compound & symmetry & system & theory & remark & result & expt. \\
\hline
CuAl$_{2}$ (110) (I4/mcm)/WC (11$\bar{2}$0) (P$\bar{6}$m2), lattice match 2 & - & - & r²SCAN+rVV10 & - & work of interfacial separation 3.63 J/m²; shortest interatomic distance across the interface 2.09 Å; contact potential difference Φ(CuAl$_{2}$) − Φ(WC) -0.265 eV & - \\
ScBaRbSi$_{3}$O$_{9}$ & P2$_{1}$/c & Mg replacing Sc & HSE06 hybrid DFT & further charges may be stable & (0/1+) defect level above the top of the valence band 0.91 eV; (0/1+) defect level below the bottom of the conduction band 5.59 eV; (1-/0) defect level above the top of the valence band 1.09 eV; (1-/0) defect level below the bottom of the conduction band 5.42 eV & - \\
ZnWZr$_{2}$ & P4/mmm & - & r2SCAN meta-GGA & - & (ρλ)_max (worst transport axis) 15.5 ×10⁻¹⁶ Ω m² & - \\
InAlSb2 & R3m & Mg on Al's site & r²SCAN+rVV10 with HSE06 band edges & - & (1-/0) defect level above the top of the valence band 0.03 eV; (1-/0) defect level below the bottom of the conduction band 1.13 eV & - \\
IrY$_{4}$Ge$_{3}$ & Pmm2 & - & r2SCAN meta-GGA & - & optical reflectivity R at 450 nm 42 %; optical reflectivity R at 550 nm 44 %; optical reflectivity R at 633 nm 51 %; optical reflectivity R at 650 nm 52 % & - \\
K2F3 & Imma & - & r2SCAN meta-GGA & - & saturation magnetisation μ_0M_s 0.12 T & - \\
zinc-blende indium mononitride & - & S replacing N & HSE06 hybrid DFT & further charges may be stable & (0/1+) defect level above the top of the valence band 0.47 eV; (0/1+) defect level below the bottom of the conduction band 0.00 eV & - \\
indium monoantimonide-I & - & - & r2SCAN meta-GGA & - & rigidity modulus 22 GPa; elastic modulus 58 GPa & shear modulus = 24.2 GPa (zincblende, isotropic polycrystal average), Young's modulus = 61.9 GPa (zincblende, isotropic polycrystal average) \\
Au$_{7}$MgBa$_{12}$(11$\bar{2}$0) surface & R$\bar{3}$ & - & the study of adsorption in HSE06 (starting from r²SCAN's structures) & - & energy of adsorption of CO from the Heyd–Scuseria–Ernzerhof (HSE06) functional -1.25 eV & - \\
Sc$_{4}$Rb$_{5}$O$_{8}$ & Cmmm & - & r²SCAN+rVV10 & - & volume 22.4 Å^3/atom & - \\
Rb2Pu3VO12 & P1 & - & r2SCAN meta-GGA & - & first-neighbor distance r(V–O) 1.67 Å; first-neighbor distance r(Pu–O) 1.84 Å; first-neighbor distance r(Rb–O) 2.82 Å & - \\
Rb$_{2}$Mo$_{3}$O$_{12}$Se & P6$_{3}$ & - & r²SCAN shifted to the HSE06 gap & - & direct-transition absorption onset at α = 1 × 10⁴ cm⁻¹ 3.83 eV; calculated blueshift of the absorption onset from the bandgap 0.02 eV; direct-transition absorption onset at α = 10 × 10⁴ cm⁻¹ 4.51 eV; linear absorption coefficient (direct transitions, 589 nm) 0.00 per μm; maximum theoretical PV efficiency for a 0.5-micrometer-thick absorber (direct absorption only) 0.2 % & - \\
Bi$_{2}$DyLi$_{3}$S$_{6}$ & C2/m & - & r2SCAN meta-GGA & - & E(VB) − E(VB−1) 0.71 eV & - \\
In3AsTe3 & Cm & holes & HSE06 + spin-orbit coupling & - & thermoelectric power at 900 K and a carrier density of 1e+18 cm⁻³ -106 μV K⁻¹; thermoelectric power at 900 K and a carrier density of 1e+19 cm⁻³ 287 μV K⁻¹; thermoelectric power at 900 K and a carrier density of 1e+20 cm⁻³ 230 μV K⁻¹; thermoelectric power at 900 K and a carrier density of 1e+21 cm⁻³ 66 μV K⁻¹ & - \\
RuTi$_{3}$O$_{8}$ & Immm & - & PBEsol+U & has imaginary modes & clamped-ion dielectric permittivity ε(∞) 8.98; refr. index 3.00; birefringence Δn 0.207; reflectivity below the band gap 0.250; electronic dipole polarizability 21.7 Å³ per formula unit; maximum polar-mode LO frequency ω$_{LO}$ 767 cm^-1 & - \\
YCo4B & P6/mmm & (10-11) surface, ending in half a plane of Y over Co & r2SCAN meta-GGA & - & surface energy σ 2.18 J/m² & - \\